Computed values

Task: estimate the DFT (r2SCAN) result for the (112) surface plane of B2 Co1 W2 (Immm) (spin-paired calculation).
Answer: E_vac − EF 4.97 eV

Q: What does DFT (r2SCAN) give for Al1 In2 Ti3 (P4/mmm)?
A: The shear modulus G is 69.2 GPa, the E is 171 GPa, the negative ratio of transverse to axial strain is 0.24, the mass density is 6.12 g cm⁻³, the bulk modulus is 108 GPa and the universal anisotropy index A^U is 0.35.

Task: estimate the DFT (r2SCAN) result for Fe1 I8 Ni8 O48 Pb7 (P1).
Answer: mass density 6.60 g cm⁻³, signed distance to the hull of all other phases (positive above) 21 meV per atom and cohesive energy 3.67 eV per atom

Q: What does DFT (r2SCAN) give for BaAgCrSe3 (P21/m)?
A: The ⟨ωph⟩ is 128 cm^-1, the Debye temperature from the mean phonon frequency is 245 K, the widest gap in the phonon density of states is 7 cm^-1, the zero-point energy (ZPE) is 23.8 meV per atom and the isochoric specific heat capacity (298 K) is 0.270 J g⁻¹ K⁻¹.

Q: What does DFT (r2SCAN) give for La2Pd2Cu (C2/m)?
A: The CIE 1976 lightness is 74, the a* (CIELAB colour) is 3, the b* is 2 and the chroma C* is 4.

Q: What does DFT (r2SCAN) give for As1 O24 P6 Ta3 (R3)?
A: The cell volume per atom is 14.2 Å^3/atom.

Task: estimate the DFT (r2SCAN) result for Mn1 Sb2 Zr1 (P-3m1).
Answer: 4d-projected electron count per Zr site in the occupied bands 3.1, occupied Zr 4d band centre relative to EF -2.26 eV, 3d-projected electron count per Mn site in the occupied bands 5.5, occupied Mn 3d band centre relative to EF -3.43 eV, 5s-projected electron count per Sb site in the occupied bands 1.6 and occupied Sb 5s band centre relative to EF -9.70 eV

Task: estimate the DFT (r2SCAN) result for Ag1 In6 La1 (P4/mmm).
Answer: EFG Vzz (La) 0.90 ×10²¹ V/m², La quadrupolar asymmetry parameter ηQ 0.00, La NQCC (absolute value) 4.46 MHz, highest-frequency La NQR line 0.956 MHz, EFG Vzz (Ag) 1.82 ×10²¹ V/m² and Ag quadrupolar asymmetry parameter ηQ 0.00

Task: estimate the r2SCAN+U result for As2 K2 Mn1 O7 (P-421m).
Answer: largest atomic magnetic moment 4.09 Bohr magnetons, saturation magnetisation μ_0M_s 0.00 T and energy of the lowest non-ferromagnetic order relative to the ferromagnetic state -3 meV per magnetic atom

Q: What does DFT (r2SCAN) give for Nd2 O13 Te2 W2 (P-1)?
A: The effective hole mass 25° away from the [101] direction is 3.5 mₑ, the effective hole mass 13° away from the [11−1] direction is 5.2 mₑ and the hole effective mass at 21° from the b axis is 6.3 mₑ.

Q: What does DFT (r2SCAN) give for orthorhombic ZnGeN2 (Pna21)?
A: The rms displacement of N along one axis at 0 K is 4.9 pm, the rms displacement of N along one axis at room temperature is 6.3 pm, the rms displacement of Zn along one axis at 0 K is 4.0 pm, the rms displacement of Zn along one axis at room temperature is 6.9 pm, the rms displacement of Ge along one axis at 0 K is 3.3 pm and the rms displacement of Ge along one axis at room temperature is 5.4 pm.

Q: What does r2SCAN+rVV10 give for C8H13NO7 (P-1)?
A: The cell volume per atom is 8.2 Å^3/atom.